Calculations on monoclinic O4Zn2Zr (Pc) with r2SCAN meta-GGA yield a formation energy of -2.49 eV atom⁻¹.

With mBEEF, we obtain for orthorhombic AlF5Nb (Immm) (remark: doubtful: a missing or small moment may come from starting with too little spin, or none) a calculated bandgap of 0.00 eV.

With r2SCAN shifted to the HSE06 gap, we obtain for monoclinic FePS (P21/c) a calculated absorption edge offset above Eg of 0.40 eV, a photon energy at which the direct absorption coefficient reaches 10 μm⁻¹ of 1.71 eV, a direct-transition absorption coefficient α(589 nm) of 13 per μm and a theoretical maximum power conversion efficiency of a 0.5 μm thick solar cell from direct absorption of 21.1 %.

Calculations on rhombohedral As2Cs4Ni (R-3m) with r2SCAN+rVV10 yield a θCW of -41 K.

Calculations on tetragonal Ir5MgV4 (P4/mmm) with r2SCAN meta-GGA yield a L* value of 82, a CIELAB red-green coordinate a* of 0.00, a b* (CIELAB color) of 0.00 and a metric chroma C*ab of 1.

Calculations on monoclinic Ga2InP3 (C2) with HLE17 yield a calculated lowest direct band-gap energy E_dir of 1.568 eV.

Calculations on orthorhombic C6H8BKN4 (Cmc21) with r2SCAN+rVV10 yield a frequency of the highest phonon mode of 3244 cm⁻¹, a highest Γ-point LO phonon wavenumber of 3244 cm⁻¹, a mean phonon frequency of 1078 cm⁻¹, a Debye temperature ΘD based on the mean phonon frequency ⟨ω⟩ of 2068 K, a largest phonon band gap of 948 cm⁻¹ and a zero-point energy of 200.4 meV/atom.

Calculations on monoclinic Ba2Cu2O10PtSrY2 (C2/m) (600 K) with r2SCAN meta-GGA yield a phonon thermal conductivity along the a axis of 2.1 W/(m K), a lattice thermal conductivity along [010] of 2.4 W/(m K) and a lattice part of the thermal conductivity along c of 2.0 W/(m K).

Calculations on monoclinic BeH3K (P21/c) with r2SCAN meta-GGA yield a n(K 3p) per atom summed over filled states of 6.0, a band center ε_3p − E_VBM of occupied K states of -12.37 eV, a n(H 1s) per atom summed over filled states of 1.1 and a band center ε_1s − E_VBM of occupied H states of -1.77 eV.

Calculations on a neutral Sb vacancy defect (Vac_Sb) in trigonal AuSbSn (P3m1) (simulation box of 27 atoms) with OFR2 yield a near-Fermi-level density of states (DOS, window half-width ≈ 0.4 eV) of 0.493 states/eV per atom.

With r2SCAN meta-GGA, we obtain for the (0001) face of hexagonal AlCeCu (P-62m) (Cu2Al3 termination above Ce3Cu and, on the other side, Ce3Cu termination above Cu2Al3) an average surface energy of the two slab faces of 1.37 J/m² and a tensile surface stress averaged over both faces and all in-plane directions of 1.6 N/m.

Calculations on rhombohedral PdPt2Sc4 (R-3m) with r2SCAN meta-GGA yield an elastic constant C11 of 174 GPa, an elastic constant C12 of 91.4 GPa, an elastic constant C13 of 88.8 GPa, an elastic constant C33 of 167 GPa, an elastic constant C44 of 53.3 GPa and an elastic constant C14 of 9.0 GPa.

Calculations on triclinic C12H12CuN10O6 (P-1) with r2SCAN+rVV10 yield a bulk elastic modulus of 17 GPa.

Calculations on the c-BN(110)/PtGa2 interface with r2SCAN meta-GGA yield an interface energy per unit area of 3.77 J/m².

When FeSi (P213) is measured, the formation enthalpy is -0.407 eV/atom (298 K). Calculations on ε-FeSi with r2SCAN meta-GGA yield a formation energy of -0.27 eV atom⁻¹.

Calculations on the (010) face of orthorhombic AgAu2In2 (Pmmn) (slab thickness = 9.3 Å) with DFT (PBEsol) (remark: doubtful) yield a work function φ of 4.37 eV.

With r2SCAN meta-GGA, we obtain for monoclinic Ba5Ga4 (C2/m) a density of electronic states at εF of 0.51 per eV per atom.

With r2SCAN meta-GGA, we obtain for rhombohedral Cr7Ta6 (R-3m) a N(EF) including spin-orbit coupling of 0.80 per eV per atom and a binding energy per atom relative to free atoms (SOC included) of 5.29 eV atom⁻¹.

Calculations on Ca2BeN2 (I4/mmm) with a fit to the RPA's screening (on r2SCAN's bands) yield a range-separation parameter μ of 1.32 Å⁻¹.

Calculations on Sr6AuSn2 (P21/c) with r2SCAN meta-GGA yield an E_hull of 106 meV/atom, an atomisation energy per atom of 2.89 eV atom⁻¹, a mass per unit volume of 4.35 g/cm^3 and a ΔEf with SOC of -0.593 eV atom⁻¹.

With DFT-LDA, we obtain for tetragonal ordered AlP0.5As0.5 (P4/mmm) a volume per atom of 16.7 Å^3/atom.

With r2SCAN meta-GGA, we obtain for orthorhombic AlGe3La4 (Pmm2) a volume per atom of 27.6 Å^3/atom.

With r2SCAN+rVV10, we obtain for rhombohedral Ho3K3S8U (R-3m) an effective mass of electrons in the (001) plane of 7.1 m₀.

Experimentally, OTi (phase not stated) has a work function of 4.7 eV (photoemission spectroscopy). With r2SCAN meta-GGA, we obtain for the (211) face of rock-salt OTi a work function φ of 3.73 eV.